crystal & symmetry & case & theory & remark & result & experiment \\
\hline
tetragonal Ta3B2(110) on trigonal tin disulfide (0001) & - & - & r2SCAN+rVV10 & - & shortest interfacial contact distance 2.42 Å; interface dipole -0.90 eV & - \\
Na4CdP2 & #24 & - & r2SCAN+rVV10 & - & heat of formation -0.42 eV atom⁻¹ & - \\
LiCaAlN2 & #14 & - & r2SCAN shifted to the HSE06 gap & - & zero-frequency electronic refractive index 2.12; high-frequency dielectric constant ε_∞ 4.50; optical constant n at 589 nm 2.19; long-wavelength birefringence 0.066; double refraction for 589 nm light 0.074; V_d 24 & - \\
Zr3Ir2CuZnAl2 & #38 & - & r2SCAN & - & energy width ΔE of the hyperbolic window 0.00 eV; average interband ε₂ between 800 and 2500 nm 35 & - \\
LaMoO4 & #15 & compare: mixture & LDA & - & volume V calculated within the local density approximation (LDA) 12.96 Å^3/atom; formation energy in the local density approximation -2.945 eV atom⁻¹; largest atomic magnetic moment in the local density approximation 0.26 μ_B & - \\
CsNbN2 & #227 & - & r2SCAN & - & elastic constant C11 132 GPa; elastic constant C12 89.2 GPa; elastic constant C44 45.7 GPa & - \\
Ru3Ir5 & I-4m2 & - & r2SCAN & - & nearest-neighbour bond length d(Ru–Ir) 2.68 Å; shortest Ru–Ru bond length 2.68 Å; shortest Ir–Ir bond length 2.69 Å & - \\
CsCl-type CsBr & Pm-3m & - & PBE & - & ω_max(Γ) with LO-TO splitting 99.6 cm⁻¹; zone-center LO phonon frequency 99.6 cm⁻¹ & zone-centre LO phonon 116 cm⁻¹ \\
Ca4PuZr3N8 & R-3m & - & r2SCAN & - & magnitude of the spin contribution to the plutonium magnetic moment in the presence of SOC 3.36 μ_B; total spin magnetic moment with spin-orbit coupling 3.83 μB per formula unit & - \\
Ca2Mg5As3N2 & #139 & - & r2SCAN & metallic, and in good metals electrons carry most of the heat & K/G 1.47; longitudinal sound velocity 6.37 km s⁻¹; shear-wave speed c_s 3.80 km s⁻¹; average speed of sound 4.21 km s⁻¹; characteristic Debye temperature Θ 482 K; minimum lattice thermal conductivity 1.2 W/(m K) & - \\
Li2AcPuF8 & I-4 & - & r2SCAN & - & m(Pu) 4.46 μ_B & - \\
Cs3AcF7 & #8 & - & r2SCAN & - & electron DOS effective mass 22 m_0; conduction band effective density of states N_c at 300 K 2.6e+21 cm⁻³; m_h* 3.4 m_0; m_dh* 4.6 m_0; effective density of states at the valence band edge at 300 K 2.5e+20 cm⁻³; energy separation to the next valence band of the same spin 0.14 eV & - \\
Sr2MgAsP & #36 & hole transport & r2SCAN with spin–orbit coupling & - & (PF/τ)_max (600 K) 14 ×10¹⁰ W/(m K² s); (PF/τ)_max (900 K) 25 ×10¹⁰ W/(m K² s) & - \\
ordered BaHg0.5Cd0.5Pb & #156 & - & r2SCAN & - & Fermi-level DOS including spin-orbit effects 0.07 per eV per atom & - \\
Hf2ZrO6 & P42/nmc & - & HSE06 & - & calculated energy gap 6.04 eV & - \\
C10H16N2S2 & #2 & at p = 1 GPa & rVV10 & - & hole effective mass (harmonic mean over directions) 1.659 m_0 & - \\
La2WO6 & P212121 & - & r2SCAN & - & r.m.s. amplitude of vibration of lanthanum parallel to the a axis at 298 K 0.077 Å; r.m.s. amplitude of vibration of lanthanum parallel to the b axis at 298 K 0.077 Å; √⟨u_c²⟩ of La at 298 K 0.076 Å; r.m.s. amplitude of vibration of tungsten parallel to the a axis at 298 K 0.065 Å; r.m.s. amplitude of vibration of tungsten parallel to the b axis at 298 K 0.068 Å; √⟨u_c²⟩ of W at 298 K 0.067 Å & - \\
MoTe2 & #187 & - & r2SCAN+rVV10 & - & percent expansion of the a axis for 1% volume expansion 0.15; percentage change in lattice constant c for a volume change of 1% 0.70 & - \\
ScMoCr4 & F-43m & - & PET-OMat-S (machine-learned potential) & without LO-TO splitting & highest optical phonon frequency at Γ 386 cm⁻¹ & - \\
La7C2Bi3 & Cmmm & - & r2SCAN+rVV10 & - & (ρλ)_max (worst transport axis) 123 ×10⁻¹⁶ Ω m² & - \\
CaHgSn & #186 & - & r2SCAN & - & unscreened Drude ħω_p 1.63 eV; minimum unscreened ħω_p over polarizations 1.19 eV; energy of the lowest plasmon mode 11.20 eV; percentage of solar radiation absorbed by an opaque slab 44 %; T_lum (film thickness 10 nm) 9 %; energy width ΔE of the hyperbolic window 0.00 eV & - \\
Rb2SnS3 & #2 & - & r2SCAN+rVV10 & - & mean Rb Bader volume 29.1 Å3; mean Sn Bader volume 18.9 Å3; mean S Bader volume 38.3 Å3 & - \\
amorphous Zn57Mg20Ga14Al9 oxide & - & - & r2SCAN+rVV10 & a learned potential made the glass & harmonic specific heat at 100 K 0.242 kJ/(kg K); harmonic specific heat at 150 K 0.357 kJ/(kg K); harmonic specific heat at 200 K 0.447 kJ/(kg K); harmonic specific heat at 250 K 0.513 kJ/(kg K); harmonic specific heat at 300 K 0.561 kJ/(kg K); harmonic specific heat at 400 K 0.623 kJ/(kg K) & - \\
amorphous Si59Al32Ti9 oxide & - & - & r2SCAN+rVV10 & a learned potential made the glass & density (d) 2.539 g cm⁻³; elastic modulus 79.570 GPa; avg. CN of cations 4.136; average nearest-neighbor bond length 1.697 Å; formation energy per atom -3.021 eV atom⁻¹ & - \\
Y2RhCu & Fm-3m & - & r2SCAN & - & ε_1 at 633 nm -2.1; dielectric loss factor ε″ at 633 nm wavelength 8.6 & - \\
KAuI2 & #166 & - & r2SCAN+rVV10 & - & heat of formation -0.72 eV atom⁻¹ & - \\
CsRb3Ag2Bi2 & Pm & - & r2SCAN shifted to the HSE06 gap with spin–orbit coupling & - & calculated absorption onset relative to the band gap 0.40 eV; direct absorption onset at α = 10 μm⁻¹ 1.87 eV; optical absorption coefficient for vertical transitions at a wavelength of 589 nm 23 per μm; ideal solar conversion efficiency of a 0.5 micron thick PV cell without phonon-assisted absorption 21.6 % & - \\
NiCu2Al & #123 & - & EAM (force field) & - & Hill shear modulus 20.41 GPa; isotropic Young's modulus in the Voigt–Reuss–Hill (VRH) scheme 56.21 GPa; C11 87.34 GPa; C12 68.93 GPa; C13 71.45 GPa; C33 85.18 GPa & - \\
NaGe3P3 & #26 & based on the r2SCAN crystal structure & r2SCANh & - & calculated direct gap E_g^dir 2.16 eV & - \\
LaMgIr2Ge2 & #164 & - & r2SCAN & - & interband contribution to ε_2 at 3 eV 9.2; interband contribution to ε_2 at 5 eV 7.8 & - \\
Al2SiO5 glass & - & point defect Co_Al & HSE06 & this method missed its lab check; a learned potential made the glass; HSE06 spreads holes too much in silica; only 2 of 6 sites gave a value & σ[ε_vert(0→+1) − E_VBM] over sites 0.05 eV & - \\
MgP2O6 & #15 & - & r2SCAN & - & electron DOS effective mass 0.52 m_0; conduction band effective density of states N_c at 300 K 9.3e+18 cm⁻³; splitting between the lowest and second-lowest conduction bands 1.79 eV; m_h* 4.5 m_0; m_dh* 7.0 m_0; effective density of states at the valence band edge at 300 K 4.6e+20 cm⁻³ & - \\